Calculations on Y2MgAu4In [P4/mmm] with r2SCAN yield a resistivity times mean free path along worst axis of 12.2 ×10⁻¹⁶ Ω m².

With r2SCAN+rVV10, we obtain for monoclinic In2BaAs2 [P2_1/m] an elastic constant (C46) of 1.6 GPa.

With r2SCAN, we obtain for cubic PdSb2 [Pa-3] a permittivity at 633 nm (ε1) of -0.10 and a permittivity at 633 nm (ε2) of 39.

Calculations on a (100)-oriented orthorhombic Ag3SbS4 surface [Pmn2_1] (AgS-terminated, with AgSbS2 beneath, from the bulk band edges) with r2SCAN yield a surface ionization energy of 5.80 eV.

With r2SCAN+rVV10, we obtain for the Mg(0001)–AlN(11−20) interface (remark: this method failed its lab check) a work of separation of 1.17 J/m², a work of adhesion (at most twice the metal's surface energy) of 1.17 J/m² and a contact angle of 41 degrees.

Calculations on trigonal Mg2KRb3H8 [P-3m1] with HSE06 yield a calculated least direct gap of 5.18 eV and a calculated band gap with spin-orbit coupling of 4.94 eV.

Calculations on a chemically disordered alloy of CaZn1.2Pt3.8 [P6/mmm] with r2SCAN yield a formation energy of -0.69 eV/atom.

Calculations on gallium-site titanium in wurtzite GaN [P6_3mc] with r2SCAN, against HSE06's band edges yield a defect's donor level, below the conduction-band bottom of 0.29 eV and a defect's deepest level, from the nearer band edge of 0.29 eV.